r²SCAN+rVV10 gives La₄SbTeS₂ in Imma, No. 74 a DOS at the Fermi level of 0.48 per eV per atom.

r2SCAN predicts that Au₂Co₂Zr₅ in Cmce, No. 64 has a DOS at the Fermi level of 0.87 per eV per atom.

r2SCAN gives Zn₃Ir₂La₃ in Cmcm, No. 63 a DOS at the Fermi level of 0.70 per eV per atom.

r2SCAN predicts that ordered W₀.₅Mo₀.₅B in Amm2, No. 38 has a DOS at the Fermi level of 0.40 per eV per atom.

r2SCAN predicts that SnZr₄C₂P in P6̄m2, No. 187 has a DOS at the Fermi level of 0.26 per eV per atom.

r2SCAN gives Al₄PdIrCa₂ in Amm2, No. 38 a DOS at the Fermi level of 0.43 per eV per atom.

r2SCAN gives Zn₅AgCu₂Mg₂ in P4/mbm, No. 127 a DOS at the Fermi level of 0.30 per eV per atom.

r²SCAN+rVV10 predicts that NiSr₃Ba in I4mm, No. 107 has a DOS at the Fermi level of 0.65 per eV per atom.

r2SCAN gives Zn₉Pd₂Ni in P1̄, No. 2 a DOS at the Fermi level of 0.28 per eV per atom.

r2SCAN predicts that PtIr₂Nb in P4/mmm, No. 123 has a DOS at the Fermi level of 0.58 per eV per atom.

r2SCAN predicts that Pt₂ThAc in R3̄m, No. 166 has a DOS at the Fermi level of 0.37 per eV per atom.

r2SCAN predicts that PtTi₂Si₂ in C2/m, No. 12 has a DOS at the Fermi level of 0.58 per eV per atom.

r²SCAN+rVV10 gives Bi₅S₇ in C2/m, No. 12 a DOS at the Fermi level of 0.31 per eV per atom.

r2SCAN predicts that ScIr2Ga7 in I4/mmm has a DOS at the Fermi level of 0.44 per eV per atom.

r2SCAN predicts that PdZr₂C in Cmcm, No. 63 has a DOS at the Fermi level of 0.55 per eV per atom.

r2SCAN gives BaAuZn in Immm a DOS at the Fermi level of 0.58 per eV per atom.

r2SCAN gives Pd₆YP₄ in P6̄m2, No. 187 a DOS at the Fermi level of 0.36 per eV per atom.

r2SCAN predicts that Ca2Rh4GeSb3 in P-4m2 has a DOS at the Fermi level of 0.46 per eV per atom.

r2SCAN gives Re₂Lu in P6₃/mmc, No. 194 a DOS at the Fermi level of 0.68 per eV per atom.

r2SCAN gives Al₃Co₈Cr₄Ge in R3̄m, No. 166 a DOS at the Fermi level of 0.46 per eV per atom.

r2SCAN predicts that ZnAuPdY in R3m, No. 160 has a DOS at the Fermi level of 0.50 per eV per atom.

r2SCAN gives Ga₂Pt₄Ca in P4₂/mnm, No. 136 a DOS at the Fermi level of 0.37 per eV per atom.

r2SCAN gives AlAu₂Mg₃Y₃ in P6̄2m, No. 189 a DOS at the Fermi level of 0.69 per eV per atom.

r²SCAN+rVV10 gives InLa₂CaO in P4/mmm, No. 123 a DOS at the Fermi level of 0.47 per eV per atom.